DFT results

compound  space group  method  result
Nb2Os3Sn2  R3m  GGA-PBEsol  volume of the conventional unit cell (hexagonal axes) 368.9 Å³; number of formula units Z 3
In3GaNPAs2  Cm  r²SCAN  volume of the conventional unit cell (Z = 2) 361.4 Å³; volume per atom 22.59 Å³
NdSF  P4/nmm  SevenNet-0 (machine-learned potential)  cell volume 109.2 Å³; number of atoms in the cell 6
CdAuSb  P6_3mc  r²SCAN  conventional cell volume (Z = 2) 142.4 Å³
Zn2SSe  P3m1  PET-OMat-S+D3(BJ) (machine-learned potential)  unit cell volume (4 atoms) 84.20 Å³
SrLa5Au6  Cmmm  GGA-PBEsol  unit-cell volume 621.0 Å³; number of atoms in the cell 24
Nb4BC  Fdd2  MACE-MPA-0 (machine-learned potential)  volume of the unit cell 687.2 Å³; number of atoms in the cell 48
Li3SbTe4  I-42m  GGA-PBEsol  conventional cell volume 498.7 Å³; number of formula units Z 2
Pd2Cu7Sn3  Imm2  GGA-PBEsol  unit cell volume 341.4 Å³; number of atoms in the cell 24
In4Ga3P5As2  R3m  GGA-PBEsol  unit-cell volume (hexagonal axes) 1002 Å³; number of atoms in the cell 42; volume per atom 23.86 Å³
MgZn6Se5Te2  R3m  GGA-PBEsol  volume of the unit cell (hexagonal axes, Z = 3) 1029 Å³
CuAgSc2S3Te  Cm  GGA-PBEsol  cell volume (16 atoms) 375.8 Å³